Hf0.63Ta0.16La0.14Sc0.07O1.975 glass
functional: DFT-r2SCAN
remark: a learned potential made the glass
εs: 21.121

BiIrP (P2_1/c), calculated at 300 K
functional: DFT-r2SCAN
lattice thermal conductivity: 22 W m⁻¹ K⁻¹
κL (isotopically pure): 22 W m⁻¹ K⁻¹
lattice thermal conductivity κL for 100 nm grains: 8.9 W m⁻¹ K⁻¹
lattice contribution to the thermal diffusivity: 11 mm²/s
isochoric heat capacity per unit volume: 1.90 MJ/(m³ K)
anharmonic phonon linewidth as a percentage of phonon frequency (weighted by heat capacity): 0.49

FrZnNiF6 (Imma)
functional: DFT-HSE06
size of the largest magnetic moment inside any nickel atomic sphere: 0.86 μB

zinc-blende indium phosphide, C interstitial
functional: r²SCAN+rVV10 with HSE06 band edges
number of unpaired electrons per defect of charge +2: 0.00
number of unpaired electrons per defect of charge 0: 2

InHg2Sr (Fm-3m), (110) surface
functional: DFT-r2SCAN
remark: on (110), C next to Sr, O to In and Sr
r2SCAN E_act for surface dissociation of CO2 (gas-phase initial state): 0.87 eV
CO2 dissociation barrier relative to the adsorbed molecule at the r2SCAN level: 1.63 eV
DFT-r2SCAN transition-state energy for bond cleavage in CO2: 0.87 eV
CO2 dissociated-state energy with the fragments next to each other (r2SCAN meta-GGA): 0.44 eV

Au2Pd8P (Immm)
functional: DFT-r2SCAN
plasma energy ħω_p: 3.92 eV
rms Fermi velocity ⟨v_F²⟩^(1/2): 4.93 ×10⁵ m/s
bulk resistivity × electron mean free path: 16.9 ×10⁻¹⁶ Ω m²
minimum plasma energy ħω_p: 3.24 eV
maximum plasma frequency: 4.26 eV
ρλ product along the best axis: 15.0 ×10⁻¹⁶ Ω m²

Sn3SeTe2 (P-3m1), with the lattice vectors of Ge3SeTe2
functional: DFT-r2SCAN
lowest optical phonon frequency at Γ (imaginary shown as negative): 64.24 cm-1

Al4AuNiSr2 (Amm2), -3% biaxial (001) strain at constant perpendicular cell length
functional: DFT-PBEsol
density of states within about 0.2 eV of the Fermi energy: 0.478 states/eV per atom
mean biaxial stress (tension positive): -5.953 GPa

YRbS2 (R-3m), P at the S position
functional: r²SCAN+rVV10 with HSE06 band edges
zero-phonon line for electron capture in charge state 0: 1.91 eV
reorganisation energy λ for electron capture by a centre of charge 0: 0.56 eV
average phonon energy ⟨ħω⟩ for electron trapping at a defect of charge 0: 26 meV
lower bound on the Huang–Rhys factor S for electron capture in charge state 0: 21.2
classical nonradiative multiphonon (NMP) barrier for electron capture in charge state 0: 0.81 eV
photoluminescence peak energy for radiative recombination of a conduction-band electron with the defect in charge state 0: 1.35 eV

Pd7Se4 (P2_12_12), (010) surface, terminated by Pd over PdSe
functional: DFT-r2SCAN
electron work function: 4.87 eV

LiBrO4·3H2O (P63mc)
functional: r²SCAN+rVV10 and r²SCAN
remark: signs depend on the cell's orientation
d15: 0.4 pC/N
d31: -0.1 pC/N
d33: -3.7 pC/N

Mg2CaSb2 (P-3m1), free carriers (electrons)
functional: HSE06 + spin-orbit coupling
thermoelectric power (TEP) at 300 K with doping of 1e+18 per cubic centimetre: -492 μV K⁻¹
thermoelectric power (TEP) at 300 K with doping of 1e+19 per cubic centimetre: -297 μV K⁻¹
thermoelectric power (TEP) at 300 K with doping of 1e+20 per cubic centimetre: -124 μV K⁻¹
thermoelectric power (TEP) at 300 K with doping of 1e+21 per cubic centimetre: -33 μV K⁻¹